Simulation summary

crystal, space group, functional, surface energy [J/m²], work function [eV]
TaMoTe₄, Pmn2₁, "r2SCAN+D4, for its lowest face", 0.19, 5.04